{"compound": "La2Y2Mg", "space_group": "C2/m, monoclinic", "method": "r2SCAN meta-GGA", "ħω_p (intraband, unscreened) [eV]": 2.91, "unscreened plasma energy (minimum over polarisation directions) [eV]": 2.55, "lowest-energy plasmon [eV]": 11.29, "plasmonic quality factor −ε1/ε2 at 633 nm": 0.50, "solar energy absorption of an opaque layer [%]": 34, "light transmittance τv of a 10 nm layer [%]": 25}
{"compound": "α-diiron trioxide", "space_group": "R-3c, rhombohedral", "system": "double counting: following, bands: pbesol, kelvin: 600", "method": "PBEsol+DMFT at 600 K", "spectral weight on magnetic ions normalised to the total at the poorer edge of the DMFT energy gap, assigned 0 if there is no gap or a broad band sets it [%]": 49}
{"compound": "C16H14N2O4Pb", "space_group": "C2/c, monoclinic", "method": "r2SCAN+rVV10", "average N Bader charge [e]": -1.32, "average H Bader charge [e]": 0.07, "average Pb Bader charge [e]": 1.44, "average C Bader charge [e]": 0.34, "average O Bader charge [e]": -1.28}
{"compound": "Si3As4", "space_group": "P-43m, cubic", "system": "point defect Sn_As, 1-in-16 replacement", "method": "PET-OMAD-S (machine-learned potential)", "ΔE_sub [eV]": 0.86}
{"compound": "Nb6WAl", "space_group": "Pm-3, cubic", "method": "r2SCAN+D3(BJ)+SOC", "V/N [Å³/atom]": 17.2}
{"compound": "beta-trisilicon tetranitride", "system": "point defect C_Si", "method": "DD-RSH-CAM", "(2+/+) thermodynamic transition level above the valence band edge [eV]": 0.09, "(2+/+) thermodynamic transition level below the conduction band edge [eV]": 6.82, "(+/0) thermodynamic transition level above the valence band edge [eV]": 0.84, "donor ionization energy (+/0) [eV]": 6.08, "acceptor ionization energy (0/-) [eV]": 4.91, "(0/-) thermodynamic transition level below the conduction band edge [eV]": 2.00}
{"compound": "Be2Si2As3P", "space_group": "C2, monoclinic", "system": "point defect Ge_As", "method": "the study of a defect (r2SCAN, along one configuration coordinate)", "Huang–Rhys parameter S of the defect center": 1.8, "width of the acceptor-related luminescence band at room temperature [eV]": 0.19}
{"compound": "Bi3ScSe6", "space_group": "P2_1/m, monoclinic", "system": "holes", "method": "r2SCAN with spin–orbit coupling", "remark": "The undoped crystal's own electrons and holes change the coefficient by 10 μV/K or more up to 10¹⁹ per cm³ at 600 K and up to 10²⁰ at 900 K, and the second set's often at heavier doping and lower temperature too. Those values, of which some even have their sign reversed, hang on the gap, and on giving electrons and holes the same relaxation time. r2SCAN usually makes a gap too narrow. HSE06 gives these bands a gap of 0.56 eV", "thermoelectric power at 900 K and a carrier density of 1e+18 cm⁻³ [μV/K]": -94, "thermoelectric power at 900 K and a carrier density of 1e+19 cm⁻³ [μV/K]": -2, "thermoelectric power at 900 K and a carrier density of 1e+20 cm⁻³ [μV/K]": 213, "thermoelectric power at 900 K and a carrier density of 1e+21 cm⁻³ [μV/K]": 98}